First-principles data

At the r2SCAN+rVV10 level, paraelectric SbSI shows a B_0 of 22 GPa. At the DFT-r2SCAN level, NiPt3 (R-3m) shows a B_0 of 244 GPa. At the DFT-r2SCAN level, SnAc5Te4 (I4/m) shows a B_0 of 52 GPa. At the DFT-r2SCAN level, In2ScS4 (Imma) shows a B_0 of 63 GPa. According to DFT-r2SCAN, Al6MoO12 (R-3) has a B_0 of 239 GPa. At the DFT-r2SCAN level, Mg5IrPd4 (P4/mmm) shows a B_0 of 114 GPa. At the DFT-r2SCAN level, Pt2La2Ge (Immm) shows a B_0 of 105 GPa. According to DFT-r2SCAN, HfY2O5 (Pnma) has a B_0 of 131 GPa. At the DFT-r2SCAN level, Rh5La2As2 (P4/mmm) shows a B_0 of 123 GPa. According to DFT-PBEsol, GaAlAu2SSe3 (P1) (fixed Ag2AlGaSSe3 cell) has a B_0 of 37 GPa. At the r2SCAN+rVV10 level, BaGeS3 (C2/m) shows a B_0 of 36 GPa. At the DFT-r2SCAN level, GaRh3Y2Si4 (P-4m2) shows a B_0 of 149 GPa. According to OFR2, zinc-blende CdSe (F-43m) has a B_0 of 53 GPa. In experiments on CdSe (P63mc), the bulk modulus is 55 GPa. According to MACE-MPA-0 (machine-learned potential), Cd2ZnSeSTe (C2) has a B_0 of 44 GPa. According to DFT-PBEsol, MoNb2TaP4 (Pmm2) has a B_0 of 212 GPa. According to r2SCAN+rVV10, MgSi4C4O (R3m) has a B_0 of 207 GPa. According to LC-ωPBE, K3RbAg2Bi2 (Pm) has a B_0 of 18 GPa. According to DFT-PBEsol, Ni6NbGe6 (P6/mmm) has a B_0 of 181 GPa. At the DFT-r2SCAN level, Zn2CoNb (F-43m) shows a B_0 of 152 GPa. At the DFT-r2SCAN level, Zr5MoN6 (C2/m) shows a B_0 of 270 GPa. According to DFT-r2SCAN, AlIn4Mg15 (P4/mmm) has a B_0 of 46 GPa. At the DFT (LDA) level, As2SSe2 (R-3m) shows a B_0 of 48 GPa. According to DFT-r2SCAN, Ni4B3 (Pnma) has a B_0 of 277 GPa. According to r2SCAN+U, kanonaite (AlMnSiO5) has a B_0 of 135 GPa. According to r2SCAN+U, MoO5S (P-1) has a B_0 of 66 GPa. At the DFT-r2SCAN level, TaCo4Ga3 (I4/mmm) shows a B_0 of 199 GPa. According to r2SCAN+rVV10, C24H22Cl2CoN6O2 (P-1) has a B_0 of 13 GPa. According to MACE-MPA-0 (machine-learned potential), In2PdNi2 (P3m1) has a B_0 of 102 GPa. At the DFT-r2SCAN level, AlRu2Sc2 (Immm) shows a B_0 of 133 GPa. At the DFT-r2SCAN level, In3Pt4La2 (Cmce) shows a B_0 of 115 GPa. According to r2SCAN+rVV10, AuLaBaSe3 (P21/m) has a B_0 of 46 GPa. At the DFT-r2SCAN level, Al4NiRh3 (P4/mmm) shows a B_0 of 204 GPa.